First-principles data

PET-MAD-S 1.6 (machine-learned potential) run on Na3AsS4 (I-43m) finished: unit cell volume (16 atoms) = 349.9 Å³, volume per atom = 21.87 Å³
PET-OMAD-S (machine-learned potential) run on ordered LaLuP0.5Sb0.5Bi (P2/m) finished: unit-cell volume = 240.9 Å³, number of atoms in the cell = 8, volume per atom = 30.12 Å³
GGA-PBEsol run on K2TlRhF6 (Pc) finished: conventional cell volume (20 atoms) = 340.8 Å³, volume per atom = 17.04 Å³
HSE run on InAlN2 (P3m1) finished: unit-cell volume = 51.40 Å³, number of formula units Z = 1, volume per atom = 12.85 Å³